Calculated properties

crystal	space group	system	method	result	experiment
U4TiO4Se4	C2/m	-	HSE06	calculated band gap 0.17 eV	-
Cd2HgZnS4	Pm	-	MACE-MPA-0 (machine-learned potential)	volume 24.8 Å³ per atom	-
RaPb	Cmcm	(010) surface	r2SCAN	work function 1.95 eV	-
Sr₂Au₄Zn₅	Fmmm, no. 69	-	r2SCAN	mean Bader basin volume (Sr) 19.5 Å³; mean Bader basin volume (Au) 26.0 Å³; mean Bader basin volume (Zn) 16.9 Å³	-
ordered In₀.₅Al₀.₅N	P3m1, no. 156	pressurized to 2.5 GPa	PET-OMAD-S (machine-learned potential)	volume 12.7 Å³ per atom	-
Li₂EuGeSe₄	I4̄2m, no. 121	151Eu Mössbauer effect	r2SCAN	isomer shift against EuF3 (Eu) -13.5 mm/s; quadrupole coupling (Eu) -2.43 mm/s; field gradient Vzz (Eu) -1.93 ×10²¹ V/m²; field gradient's asymmetry (Eu) 0.00	-
niobium(IV) oxide (NbO₂)	P2₁/c, no. 14	-	r2SCAN	electron density of states mass 6.1 m_e; effective density of conduction states at 300 K 3.7e+20 per cm³; distance to the next conduction band 0.00 eV; hole mass 3.9 m_e; hole density of states mass 6.1 m_e; effective density of valence states at 300 K 3.8e+20 per cm³	-
Ca2LaZn2Ge2	R-3m	-	r²SCAN+rVV10	bulk modulus 46 GPa	-
Mg₄TeSe₂S	P4̄m2, no. 115	substitutional copper impurity at the magnesium site (Cu_Mg)	the study of a defect (r²SCAN+rVV10, along one configuration coordinate)	width of the defect's emission band at half its height, at 300 K 0.28 eV; defect's Huang-Rhys factor 6.7	-
Ir₆Cd₃AlGa₂	Cmmm, no. 65	-	r2SCAN	mean distance from Ga to its 8 nearest neighbours 2.581 Å	-
ZrWGeS₆	P3m1, no. 156	-	r²SCAN+rVV10	lowest optical phonon at the zone centre (negative if imaginary) 26.41 cm⁻¹	-
rhombohedral S	R-3	+1.5% biaxial strain in the (0001) plane	DSH	calculated band gap 4.28 eV	unstrained S (orthorhombic, Fddd): band gap 2.6 eV